First-principles data

We ran SevenNet-0 (machine-learned potential) on K2PO3F (Pnma) and found that its unit cell volume (Z = 4) is 482.2 Å³.
When orthorhombic NaTaO3 (Pnma) is calculated with PBE, the volume of the conventional unit cell (Z = 4) is 242.7 Å³.
When Ag₂Pd₅Si₃ (Pmc2₁, #26) is calculated with r2SCAN, the cell volume V (Z = 4) is 594.4 Å³.
We ran MACE-MPA-0 (machine-learned potential) on InRhSc₄ (P4/mmm, #123) and found that its cell volume (6 atoms) is 130.3 Å³ and its volume per atom is 21.72 Å³.
We ran MACE-MPA-0 (machine-learned potential) on InSr₂NaI₆ (R3, #146) and found that its unit cell volume (hexagonal axes, Z = 3) is 1399 Å³.
When Mn₄Co₃O₆F₆ (I-43m, #217) is calculated with PBE+U, the cell volume V is 534.3 Å³ and the number of atoms in the cell is 38.
When ferroelectric NbLiO₃ is calculated with PW91, the cell volume V (hexagonal axes, 30 atoms) is 326.1 Å³.
We ran PBE0 on Zr₄BeSr₂₃O₃₂ (Cm, #8) and found that its volume of the conventional unit cell (120 atoms) is 2071 Å³.
We ran r2SCAN on AlInMgS₄ (I-4, #82) and found that its unit cell volume is 337.7 Å³ and its number of atoms in the cell is 14.
When monoclinic Ga₂O₃ is calculated with PET-MAD-S 1.6+D3(BJ) (machine-learned potential), the unit cell volume is 208.4 Å³ and the number of formula units Z is 4.
We ran PBEsol on ZnNiTi₂ (P4/mmm, #123) and found that its unit cell volume (4 atoms) is 56.05 Å³.
When GeGa₄Te₇ (P-3m1, #164) is calculated with rVV10, the unit cell volume is 340.1 Å³, the number of atoms in the cell is 12 and the volume per atom is 28.34 Å³.
We ran LAK on RhCoNb₆ (Pm-3, #200) and found that its unit-cell volume is 138.7 Å³ and its number of formula units Z is 1.
We ran PBEsol on NiCuAl3 (P3m1) and found that its volume of the conventional unit cell (5 atoms) is 70.09 Å³.
When ThLa₃O₄F₅ (P-43m, #215) is calculated with r2SCAN, the cell volume V (13 atoms) is 189.8 Å³.
When Sn₂PbO₆ (P4₂/mnm, #136) is calculated with r2SCAN, the volume of the unit cell is 228.8 Å³, the number of atoms in the cell is 18 and the volume per atom is 12.71 Å³.
We ran r2SCAN on LiMn5Sn2 (P4/mmm) and found that its conventional cell volume is 135.4 Å³ and its number of formula units Z is 1.
When AlTi (Pmma, #51) is calculated with MACE-MPA-0 (machine-learned potential), the unit cell volume is 131.3 Å³ and the number of formula units Z is 4.
We ran PBE on MgCu2-type Rh₂Ba and found that its cell volume V is 494.8 Å³ and its number of atoms in the cell is 24.
We ran HSE06 on SnPt₆Ta (P4/mmm, #123) and found that its unit cell volume is 127.2 Å³, its number of formula units Z is 1 and its volume per atom is 15.90 Å³.
When Sb2SnTeSe4 (P1) is calculated with HSE06+D3, the unit cell volume (8 atoms) is 283.2 Å³.
We ran PET-OMAD-S+D3(BJ) (machine-learned potential) on BiSbSTe₂ (Cm, #8) and found that its unit-cell volume (Z = 4) is 558.6 Å³.
We ran B3LYP on fergusonite LaNbO4 (C2/c) and found that its volume of the unit cell is 350.2 Å³ and its number of atoms in the cell is 24.
When Zn₂MoTi₂Zr (Cmmm, #65) is calculated with SevenNet-0 (machine-learned potential), the cell volume V is 200.9 Å³ and the number of formula units Z is 2.